orthorhombic zirconium phosphate tungstate, oxygen self-interstitial | r2SCAN with HSE06 band edges | donor level (1+/0) above E_v 1.16 eV | donor level (1+/0) below E_c 4.12 eV | acceptor level (0/1−) above E_v 2.66 eV | acceptor level (0/1−) below E_c 2.61 eV | double acceptor level (1−/2−) above E_v 2.97 eV | double acceptor level (1−/2−) below E_c 2.31 eV
FeSi2 (iron disilicide) in P4/mmm, #123 | r2SCAN | modulus of rigidity 140 GPa | E 340 GPa | Poisson's ratio ν 0.21 | crystal density 5.06 g/cm³ | bulk modulus 193 GPa | Ranganathan–Ostoja-Starzewski anisotropy index 0.10; vs measured: density 4.74 g/cm³ (tetragonal, 298 K), bulk modulus 182 GPa (α); FeSi2 (Cmce): Young's modulus 205 GPa
C16H15F6N2P in P-1, #2 | r2SCAN+rVV10 | V_zz at the P nucleus -0.41 ×10²¹ V/m² | η_Q(P) 0.41
PbZnF6 in R-3, #148 | r2SCAN | elastic constant C11 47.1 GPa | elastic constant C12 -2.7 GPa | elastic constant C13 25.8 GPa | elastic constant C33 76.8 GPa | elastic constant C44 39.0 GPa | elastic constant C14 -17.4 GPa
LaRh4Zn8 in I4/mmm | r2SCAN | elastic constant C11 236 GPa | elastic constant C12 57.3 GPa | elastic constant C13 84.2 GPa | elastic constant C33 226 GPa | elastic constant C44 56.3 GPa | elastic constant C66 15.6 GPa
Pb2Te3 in C2/c, #15, vacant lead site, in the growth that favours it most | r2SCAN+rVV10 with HSE06 band edges (remark: further charges may be stable) | defect formation energy at the valence band maximum (q = -2) 0.67 eV
MgCuP in Pnma | HSE06 + spin-orbit coupling | undoped electrical conductivity over relaxation time along the c axis at 300 K 0.00010 ×10¹⁸ per Ω m s | undoped electrical conductivity over relaxation time along the c axis at 600 K 0.034 ×10¹⁸ per Ω m s | undoped electrical conductivity over relaxation time along the c axis at 900 K 0.31 ×10¹⁸ per Ω m s
MgMnScS4 in C2/c, #15 | r2SCAN shifted to the HSE06 gap | n(0) 2.76 | high-frequency dielectric constant ε_∞ 7.59 | n at 589 nm 2.45 | Δn (long-wavelength limit) 0.195 | Δn(589 nm) 0.690 | photon energy at which the direct absorption coefficient reaches 1 μm⁻¹ 1.32 eV
MgNiSi2O6 in C2/c, #15 | r2SCAN+U | F_vib(50 K) 91 meV/atom | F_vib(100 K) 90 meV/atom | F_vib(200 K) 85 meV/atom | F_vib(298 K) 74 meV/atom | F_vib(600 K) 9 meV/atom | F_vib(1000 K) -128 meV/atom
BaNi2 in P21/m, #11 | r2SCAN+rVV10 | calculated electronic band gap 0.00 eV
CdTe (cadmium(II) telluride), hydrogen at an interstitial site | HSE06 (remark: shallow levels aren't counted) | q_max (most positive stable charge) 1 e | q_min (most negative stable charge) -1 e
CuMg2F6 in P42/mnm, #136 | r2SCAN+U | distance to the convex hull 16 meV/atom | crystal density 3.81 g/cm³